Computed values

Rb3Pu2Br8 in C2/m | r2SCAN+U | ΔE_hull 60 meV per atom | density of states at the Fermi level 0.75 per eV per atom | band-structure Sommerfeld coefficient γ_band 23.0 mJ/(mol K²) | density ρ 3.98 g/cm3 | Fermi-level density of states g(EF) in the presence of SOC 0.74 per eV per atom
D023 MnPd3 | DFT (r2SCAN) | constant-volume heat capacity (Cv, 50 K) 31.2 J/(mol K) | constant-volume heat capacity (Cv, 100 K) 69.2 J/(mol K) | constant-volume heat capacity (Cv, 200 K) 90.4 J/(mol K) | constant-volume heat capacity (Cv, 298 K) 95.2 J/(mol K) | constant-volume heat capacity (Cv, 600 K) 98.8 J/(mol K) | constant-volume heat capacity (Cv, 1000 K) 99.2 J/(mol K)
ScRu2Si2 in I4/mmm | PBEsol+DMFT | electronic specific-heat coefficient γ 6.390 mJ/(mol K²)
C15 NbCo2 | r2SCAN+DMFT at 600 K with a fixed double counting | spectral weight on magnetic ions normalised to the total at the poorer edge of the DMFT energy gap, assigned 0 if there is no gap or a broad band sets it 0.00 % | electronic heat capacity coefficient by DMFT 12.9 mJ/(mol K²); vs observed: Sommerfeld coefficient = 18.9 mJ/(mol K²) (MgCu2 type)
InSn5Te6 in C2/m | r2SCAN+rVV10 | ΔE_hull 16 meV per atom | cohesive energy per atom 3.21 eV atom⁻¹ | density of states at the Fermi level 0.32 per eV per atom | band-structure Sommerfeld coefficient γ_band 9.1 mJ/(mol K²) | density ρ 6.52 g/cm3 | formation energy with SOC -0.282 eV atom⁻¹
La2Rh8As in Amm2 | DFT (r2SCAN) | ΔE_hull 31 meV per atom | cohesive energy per atom 5.47 eV atom⁻¹ | density of states at the Fermi level 1.00 per eV per atom | band-structure Sommerfeld coefficient γ_band 26.0 mJ/(mol K²) | density ρ 9.99 g/cm3
SmRhSn in P-62m | DFT (r2SCAN) (remark: 4f levels left out) | ΔE_hull 0.0 meV per atom | density of states at the Fermi level 0.80 per eV per atom | band-structure Sommerfeld coefficient γ_band 5.67 mJ/(mol K²) | density ρ 9.50 g/cm3 | formation energy with SOC -0.938 eV atom⁻¹
NbZn in P21/m, with the lattice vectors of MoZn | PBEsol+DMFT | electronic specific-heat coefficient γ 2.954 mJ/(mol K²)
CuAu-ordered GaAs0.5Sb0.5 | PET-OMAD-S (machine-learned potential) | entropy at 298.15 K 72.48 J/(mol K)
Ti3In in Pm-3m, (111) surface plane, 4.7 Å thick film | PBEsol+DMFT | electronic specific-heat coefficient γ 31.448 mJ/(mol K²)
Cs2Li2TiO4 in P-1 | DFT (r2SCAN) | constant-volume heat capacity (Cv, 50 K) 52.2 J/(mol K) | constant-volume heat capacity (Cv, 100 K) 93.6 J/(mol K) | constant-volume heat capacity (Cv, 200 K) 149.4 J/(mol K) | constant-volume heat capacity (Cv, 298 K) 179.1 J/(mol K) | constant-volume heat capacity (Cv, 600 K) 209.7 J/(mol K) | constant-volume heat capacity (Cv, 1000 K) 218.7 J/(mol K)
Hf2MoSi6 in C222 | PBEsol+DMFT | electronic specific-heat coefficient γ 5.364 mJ/(mol K²)